Simulation summary

Calculations on InV3 in P4/mmm, No. 123 with HSE yield a volume of the conventional unit cell (Z = 1) of 59.91 Å³ and a volume per atom of 14.98 Å³.
With MACE-MPA-0+D3(BJ) (machine-learned potential), we obtain for Ga3ScMg2O8 in Cm, No. 8 a unit cell volume (28 atoms) of 309.8 Å³.
Calculations on MnCs2I5Br in I4mm, No. 107 with DFT-LDA yield a volume of the unit cell of 648.9 Å³ and a number of formula units Z of 2.
Calculations on Cs3SO4F in P-43m, No. 215 with HSE yield a unit cell volume (Z = 1) of 212.5 Å³.
Calculations on silver metaphosphate in P2_12_12_1, No. 19 with r²SCAN yield a cell volume (20 atoms) of 278.8 Å³.
Calculations on rock-salt VC in Fm-3m with PET-OMat-S (machine-learned potential) yield a volume of the conventional unit cell of 72.05 Å³ and a number of atoms in the cell of 8.
Calculations on LuAP perovskite with HSE yield a volume of the conventional unit cell (20 atoms) of 198.6 Å³.
Calculations on CoFe in R-3m with PET-OMat-S (machine-learned potential) yield a unit cell volume (hexagonal axes) of 67.94 Å³ and a number of atoms in the cell of 6.
With GGA-PBEsol, we obtain for CSi2 in C2/m, No. 12 a cell volume V (Z = 8) of 277.8 Å³.
With GGA-PBEsol, we obtain for Fe2PbO4 in Ama2, No. 40 (remark: not the ground state) a cell volume (28 atoms) of 431.7 Å³.
With r²SCAN, we obtain for Sc3RhGa12 in P4/mmm a volume of the conventional unit cell (Z = 1) of 262.2 Å³.
With GGA-PBEsol, we obtain for Cs2PtP2 in Cmcm a unit cell volume (20 atoms) of 617.8 Å³ and a volume per atom of 30.89 Å³.